Computed values

Task: estimate the r2SCAN meta-GGA result for the (11-2) face of Nb3 Rh7 [No. 12].
Answer: specific surface energy 2.38 J m-2

Task: estimate the r2SCAN meta-GGA result for the (10-10) surface of TaReP2 [P-6m2].
Answer: specific surface energy 1.83 J m-2

Q: What does r2SCAN meta-GGA give for the (631) surface of FeCo8 [I4/mmm]?
A: The specific surface energy is 2.75 J m-2.

Q: What does r2SCAN meta-GGA give for the (0001) surface of AlB2 [P6/mmm] (ending in half a plane of Al over 2 B)?
A: The specific surface energy is 1.04 J m-2.

Task: estimate the r2SCAN meta-GGA result for the (10-10) face of PbSiF6 (lead fluorosilicate) [No. 166].
Answer: specific surface energy 0.32 J m-2

Task: estimate the r2SCAN meta-GGA result for the (001) face of As3 Cu1 Ga4 S2 [No. 119].
Answer: specific surface energy 0.39 J m-2

Q: What does DFT (PBEsol) give for the (110) face of O4 Ru1 Ta1 [No. 109] (thickness t = 7.2 Å)?
A: The specific surface energy is 1.55 J m-2.

Task: estimate the r²SCAN+rVV10 result for the (001) face of Ga2 Li1 Sb1 Te2 [No. 119].
Answer: specific surface energy 0.45 J m-2

Task: estimate the r2SCAN meta-GGA result for the (100) surface of BaSc2Si3O10 [P21/m] (ending in 2 O over O).
Answer: specific surface energy 1.12 J m-2

Task: estimate the r2SCAN meta-GGA result for the (110) face of CaSiN2 (calcium silicon nitride) [No. 19].
Answer: specific surface energy 1.67 J m-2

Q: What does r2SCAN meta-GGA give for the (10-14) face of C2 Nb1 Zr1 [No. 194]?
A: The specific surface energy is 2.55 J m-2.

Task: estimate the r²SCAN+rVV10 result for the (105) face of N2 Ti3 [No. 71].
Answer: specific surface energy 2.42 J m-2

Task: estimate the r2SCAN meta-GGA result for the (110) face of Ga1 Ge1 In1 N4 Zn1 [No. 82] (remark: may be polar).
Answer: specific surface energy 1.94 J m-2

Q: What does r2SCAN meta-GGA give for the (001) surface of Fe7Co [C2/m] (ending in half a plane of Fe over Fe, Fe, Fe and Co)?
A: The specific surface energy is 2.65 J m-2.

Task: estimate the r2SCAN meta-GGA result for the (010) face of Ca3 O16 Sc8 Th1 [No. 31].
Answer: specific surface energy 1.04 J m-2

Task: estimate the r2SCAN meta-GGA result for the (010) surface of LiSr3IrO6 [C2/c] (ending in 2 Sr over 2 O).
Answer: specific surface energy 1.02 J m-2

Q: What does r²SCAN+rVV10 give for the (001) face of F6 O12 W5 [No. 1] (remark: may be polar)?
A: The specific surface energy is 0.54 J m-2.

Task: estimate the r2SCAN meta-GGA result for the (100) face of Ni1 P1 Zr4 [No. 124] (terminated by half a layer of P over Zr).
Answer: specific surface energy 1.85 J m-2

Q: What does r²SCAN+rVV10 give for the (321) face of Ga1 N5 O14 [No. 82] (remark: may be polar)?
A: The specific surface energy is 0.28 J m-2.

Q: What does r²SCAN+U give for the (110) surface of CoSO4 [Pnma] (ending in O over O)?
A: The specific surface energy is 0.59 J m-2.

Q: What does r²SCAN+rVV10 give for the (103) face of Al2CO (aluminum monoxycarbide) [No. 122]?
A: The specific surface energy is 2.47 J m-2.

Q: What does r²SCAN+rVV10 give for the (100) face of Be1 O3 Zn2 [No. 36]?
A: The specific surface energy is 1.46 J m-2.

Task: estimate the r²SCAN+rVV10 result for the (0001) face of Ag1 Mo1 S1 Sb1 [No. 186] (remark: may be polar).
Answer: specific surface energy 0.87 J m-2

Q: What does r2SCAN meta-GGA give for the (010) face of Ca2 Ir1 Ni1 O6 [No. 14]?
A: The specific surface energy is 1.24 J m-2.

Q: What does r²SCAN+rVV10 give for the (10-1) face of CaSb2 (calcium diantimonide) [No. 11] (terminated by Ca over Sb)?
A: The specific surface energy is 0.80 J m-2.

Task: estimate the r²SCAN+rVV10 result for the (11-22) face of Al2 Fe3 Ge1 [No. 194].
Answer: specific surface energy 1.92 J m-2

Task: estimate the r2SCAN meta-GGA result for the (101) face of Cd3 Pd1 [No. 139] (remark: perhaps lowered by a distortion).
Answer: specific surface energy 0.88 J m-2

Q: What does r2SCAN meta-GGA give for the (101) face of O12 Si5 Ti1 [No. 5]?
A: The specific surface energy is 1.12 J m-2.

Q: What does r2SCAN meta-GGA give for the (111) face of spinel MnSc2Se4 (terminated by half a layer of Sc over Mn)?
A: The specific surface energy is 0.71 J m-2.

Task: estimate the vdW-DF2 result for the (010) surface of Au3GeSb [P-1] (18.7 Å film) (remark: doubtful: it includes the strain energy of another functional's geometry).
Answer: specific surface energy 0.26 J m-2

Task: estimate the r2SCAN meta-GGA result for the (110) face of Hf1 Ir1 Sn1 [No. 216] (thickness t = 8.9 Å).
Answer: specific surface energy 1.69 J m-2

Task: estimate the r2SCAN meta-GGA result for the (001) surface of Zr6Pb2O [P4/mnc].
Answer: specific surface energy 1.35 J m-2